DFT results

- TaTiW2 (Cmm2): PET-OMat-S (machine-learned potential) unit cell volume 134.3 Å³, number of formula units Z 2
- NbPt3S6Se2 (P3m1): HSE06+D3(BJ) cell volume V (Z = 1) 219.2 Å³, volume per atom 18.27 Å³
- L12 Ni3Pt (Pm-3m): MACE-MPA-0 (machine-learned potential) unit cell volume (Z = 1) 48.85 Å³, volume per atom 12.21 Å³
- ClOPSb2 (P4/nmm): DFT (PBEsol) conventional cell volume 203.8 Å³, number of atoms in the cell 10, volume per atom 20.38 Å³
- Li6O7Ti2 (P-1): r2SCAN meta-GGA volume of the conventional unit cell 137.6 Å³, number of atoms in the cell 15
- RbKTl2BrCl3 (Pm): DFT (PBEsol) unit-cell volume 266.7 Å³, number of formula units Z 1
- Al4Ni13O28Sb2Si2 (C2/m): r²SCAN+U unit cell volume 1033 Å³, number of formula units Z 2
- ScZr3 (Pm-3m): r2SCAN meta-GGA volume of the conventional unit cell 93.68 Å³, number of formula units Z 1, volume per atom 23.42 Å³
- Mo6S6Se2Th (R-3): r2SCAN meta-GGA unit-cell volume (hexagonal axes, 45 atoms) 849.6 Å³, volume per atom 18.88 Å³
- CuTa (R-3m): DFT (PBEsol) unit cell volume (hexagonal axes, Z = 3) 90.64 Å³, volume per atom 15.11 Å³
- 3R-molybdenum diselenide: r²SCAN+D3(BJ) cell volume (hexagonal axes, Z = 3) 184.1 Å³
- CrNTi (P4/nmm): r2SCAN meta-GGA cell volume (6 atoms) 64.44 Å³
- Ba7O88SrTa32 (P312): r2SCAN meta-GGA unit cell volume 1716 Å³, number of formula units Z 1
- KO6ScTi2 (Amm2): DFT (PBE) conventional cell volume (Z = 2) 246.3 Å³
- Br48Cu8MoTl23 (P-1): r²SCAN+U+rVV10 cell volume 2350 Å³, number of atoms in the cell 80
- CoNi3Si8 (Pm-3m): GFN1-xTB (tight binding) unit cell volume 174.2 Å³, number of atoms in the cell 12
- NbO6Sr2Ti (P4/mmm): PW91 volume of the conventional unit cell (Z = 1) 128.5 Å³
- aluminium oxyhydroxide (AlO(OH)) (R3m): r2SCAN meta-GGA unit-cell volume (hexagonal axes) 94.44 Å³, number of formula units Z 3
- Al2Cu4Pt (R3m): PET-OMAD-S (machine-learned potential) conventional cell volume (hexagonal axes) 275.6 Å³, number of atoms in the cell 21
- Mo2NiRu (Cmmm): DFT-LDA volume of the conventional unit cell (Z = 2) 107.0 Å³, volume per atom 13.38 Å³
- Be2MgSe4Zn (P-42m): mBEEF unit cell volume (8 atoms) 165.7 Å³, volume per atom 20.71 Å³
- GaHfPt2 (P6_3/mmc): HISS unit cell volume 134.9 Å³, number of formula units Z 2
- CaLaAgSeS2 (Imm2): r2SCAN meta-GGA unit-cell volume 300.0 Å³, number of atoms in the cell 12, volume per atom 25.00 Å³
- ReCd11As24 (C222): r²SCAN+rVV10 unit-cell volume 1770 Å³, number of formula units Z 2